Simulation summary

[r²SCAN] MgHgZn2S4 (magnesium mercury zinc sulfide) (space group I-4): magnetic moment per atom = 0.00 μB/atom
[r²SCAN] Ti4FeRu (space group Amm2): nearest-neighbour Ti–Fe distance = 2.51 angstrom, nearest-neighbour Ti–Ru distance = 2.57 angstrom
[r²SCAN+rVV10] Ba2(CN2)ICl (space group Cm): calculated lowest direct bandgap including spin-orbit interaction = 4.44 eV
[HSE] BiSbTe (space group Pnma): calculated minimum direct band gap = 0.08 eV, calculated band gap in the presence of spin-orbit coupling = 0.00 eV
[r²SCANh] Ba3Sm4O9 (space group R3): V/N = 18.1 Å³/atom
[r²SCAN] Y-Ga-Sn compound Y4Ga12Sn (space group Im-3m) (remark: metallic, and in good metals electrons carry most of the heat): K/μ = 3.27, P-wave velocity VP = 4.01 km s⁻¹, transverse elastic wave velocity vt = 1.87 km s⁻¹, Debye sound velocity vD = 2.10 km s⁻¹, Debye temperature θD = 231 K, amorphous limit of the lattice thermal conductivity = 0.59 W/(m·K)
[r²SCAN] Ca-Y-Zn-Ga compound CaYZnGa (space group F-43m): real part of the dielectric function at 633 nm = 7.1, imaginary part of the dielectric function at 633 nm = 21
[r²SCAN] CuSb (copper antimonide) (space group Cmcm): per-atom electron population of the occupied Cu(3d) states = 9.7, occupied Cu 3d band center relative to the Fermi level = -3.30 eV, per-atom electron population of the occupied Sb(5s) states = 1.8, occupied Sb 5s band center relative to the Fermi level = -9.31 eV, per-atom electron population of the occupied Sb(5p) states = 3.5, occupied Sb 5p band center relative to the Fermi level = -3.38 eV
[r²SCAN+rVV10] K2NaBiBr6 (potassium sodium bismuth bromide) (space group P21/c): ΔE_hull = 12 meV per atom, atomisation energy per atom = 2.95 eV atom⁻¹, theoretical density = 4.02 g cm⁻³, formation energy with SOC = -1.467 eV atom⁻¹
[r²SCAN+rVV10] IrO2(110) (P42/mnm) on Bi2Te3(0001) (R-3m): shortest nearest-neighbour distance across the interface = 2.17 angstrom
[r²SCAN] Ca4PtGa3 (space group Pmm2): interband part of Im ε(ω) at a photon energy of 0.5 eV = 44, interband part of Im ε(ω) at a photon energy of 0.75 eV = 41, interband part of Im ε(ω) at a photon energy of 1 eV = 31, interband part of Im ε(ω) at a photon energy of 1.25 eV = 20, interband part of Im ε(ω) at a photon energy of 1.5 eV = 14, interband part of Im ε(ω) at a photon energy of 2 eV = 12
[Boltzmann equation in the hybrid HSE06] Li3TaO4 (lithium tantalum oxide) (space group P2/c): coherence fraction κC/κL at room temperature (HSE06, BTE) = 29.83 %, maximum-to-minimum directional phonon thermal conductivity ratio at room temperature from HSE06 = 1.52, lowest principal lattice thermal conductivity κ_lat at room temperature with the HSE06 hybrid functional = 2.07 W/(m·K), HSE06 average phonon linewidth-to-frequency ratio at room temperature = 5.8 %, average κL at room temperature (HSE06, BTE) = 2.54 W/(m·K)
[r²SCAN] Rh2Si3Bi (space group P21/m): theoretical density = 7.68 g cm⁻³, energy above the convex hull of competing phases = 97 meV per atom, atomisation energy per atom = 5.01 eV atom⁻¹, N(EF) = 0.27 per eV per atom
[HSE06+SOC] Y2ScAlO6 (space group P21/c), electrons: S at carrier concentration 1e+18 cm⁻³ and T = 600 K = -628 μV K⁻¹, S at carrier concentration 1e+19 cm⁻³ and T = 600 K = -430 μV K⁻¹, S at carrier concentration 1e+20 cm⁻³ and T = 600 K = -238 μV K⁻¹, S at carrier concentration 1e+21 cm⁻³ and T = 600 K = -86 μV K⁻¹
[r²SCAN] Sc3HfRh4 (space group R-3m): C11 = 218 GPa, C12 = 140 GPa, C13 = 118 GPa, C33 = 238 GPa, C44 = 25.5 GPa, C14 = -23.8 GPa
[r²SCAN+rVV10] Sn2TeSe3 (space group Pm), (20-1)-oriented surface, Se termination above Te, from the bulk band edges: VBM depth below vacuum = 5.39 eV
[r²SCAN] La-Rh-Al compound La2Rh3Al9 (space group C2/c): orbital-resolved DOS at EF for La 5d (eV⁻¹ per La atom) = 0.72, orbital-resolved DOS at EF for La 4f (eV⁻¹ per La atom) = 0.065, orbital-resolved DOS at EF for Rh 4d (eV⁻¹ per Rh atom) = 0.33, orbital-resolved DOS at EF for Al 3p (eV⁻¹ per Al atom) = 0.27
[GAM] Ca-La-Y-Ag compound CaLaYAg (space group P4mm) (remark: doubtful): mean magnitude of the group velocity on the Fermi surface = 1.823 10⁵ m/s
[r²SCAN] Sr-Sc-Ni compound SrSc4Ni5 (space group P4/mmm): N(EF) = 0.59 per eV per atom
[r²SCAN+rVV10] C13H12N2O3 (space group P-1): C24 = -1.1 GPa, C25 = -1.8 GPa, C26 = -3.3 GPa, C34 = -5.3 GPa, C35 = 8.8 GPa, C36 = -1.0 GPa
[r²SCAN] YbZn2P2 (ytterbium zinc phosphide) (space group P-3m1): orbital-resolved DOS at EF for Yb 5d (eV⁻¹ per Yb atom) = 0.062, orbital-resolved DOS at EF for Yb 4f (eV⁻¹ per Yb atom) = 0.57, orbital-resolved DOS at EF for Zn 3d (eV⁻¹ per Zn atom) = 0.003, orbital-resolved DOS at EF for P 3p (eV⁻¹ per P atom) = 0.037
[r²SCAN] La5Ge2C2 (space group Pbam): centroid of the phonon DOS = 193 1/cm, Debye temperature θD from the average phonon frequency = 371 K, largest phonon band gap = 760 1/cm, ZPVE = 36.0 meV per atom, constant-volume specific heat (Cv, 298 K) = 0.236 J/(g K)
[r²SCAN] ZrPd2NiSi4 (zirconium palladium nickel silicide) (space group Pm), +0.75% (100) biaxial strain: calculated E_gap = 0.00 eV
[r²SCAN+rVV10] Rb2MnSnSe4 (space group Fddd): nearest-neighbour Sn–Se distance = 2.53 angstrom, nearest-neighbour Mn–Se distance = 2.57 angstrom, nearest-neighbour Rb–Se distance = 3.58 angstrom
[TPSSh] Sr3GeO5 (space group P-43m), at p = 5 GPa: calculated smallest valence-to-conduction band gap at the same k-point = 3.595 eV
[r²SCAN] La(OH)2Cl (space group Pnma): b-axis electron effective mass = 1.7 m0, me*[100] = 4.3 m0, electron effective mass along [001] = 6.0 m0
[r²SCAN+rVV10] La6SbP2Te3 (space group C2/m), (001)-oriented surface, half a layer of Sb termination above La: average surface stress (fxx + fyy)/2 (positive in tension) = 0.8 N/m
[r²SCAN+rVV10] SrTeSe2 (space group Pm): mean Bader basin volume V_Bader of Sr = 19.9 Å3, mean Bader basin volume V_Bader of Te = 33.1 Å3, mean Bader basin volume V_Bader of Se = 35.0 Å3
[GGA-PBEsol] Al6N3As2Bi (space group Cm) (remark: doubtful): N(E) within ~0.4 eV of EF = 0.225 states/eV per atom
[r²SCAN] Ga2Al2SnO8 (gallium aluminum tin oxide) (space group C2/m): V/N = 10.9 Å³/atom
[r²SCAN] Sr-Rh-Zn-Ga compound SrRhZnGa (space group R3m): EFG Vzz (Zn) = 9.32 ×10²¹ V/m², quadrupole asymmetry parameter for zinc = 0.00, unsigned quadrupole coupling constant (QCC) of Zn = 27.5 MHz, highest-frequency Zn NQR line = 8.25 MHz, EFG Vzz (Ga) = 13.5 ×10²¹ V/m², quadrupole asymmetry parameter for gallium = 0.00
[r²SCAN] Nb-Ir-Pt compound Nb3Ir2Pt (space group P4/mmm): orbital-resolved DOS at EF for Nb 4d (eV⁻¹ per Nb atom) = 1.01, orbital-resolved DOS at EF for Ir 5d (eV⁻¹ per Ir atom) = 0.44, orbital-resolved DOS at EF for Pt 5d (eV⁻¹ per Pt atom) = 0.26